DFT results

## Mg14NiVO16 (space group #123)
r2SCAN+U results
high-frequency edge of the phonon DOS: 697 cm^-1
highest LO phonon frequency at Γ: 690 cm^-1
average phonon wavenumber: 393 cm^-1
Debye temperature θD from the average phonon frequency: 753 K
maximum phonon gap width Δω_max: 0 cm^-1
phonon zero-point energy EZP: 73.0 meV per atom

## Ag5Mg3F12 (space group #189)
r²SCAN results
remark: may be too low, without LO-TO splitting
high-frequency edge of the phonon DOS: 464 cm^-1

## Zr5CuSb3 (space group P63/mcm)
r²SCAN results
high-frequency edge of the phonon DOS: 265 cm^-1
average phonon wavenumber: 151 cm^-1
Debye temperature θD from the average phonon frequency: 290 K
maximum phonon gap width Δω_max: 0 cm^-1
phonon zero-point energy EZP: 28.1 meV per atom
constant-volume specific heat (Cv, 298 K): 0.242 J g⁻¹ K⁻¹

## orthorhombic perovskite KCdF3
r²SCAN results
high-frequency edge of the phonon DOS: 478 cm^-1
average phonon wavenumber: 189 cm^-1
Debye temperature θD from the average phonon frequency: 363 K
maximum phonon gap width Δω_max: 27 cm^-1
phonon zero-point energy EZP: 35.2 meV per atom
constant-volume specific heat (Cv, 298 K): 0.548 J g⁻¹ K⁻¹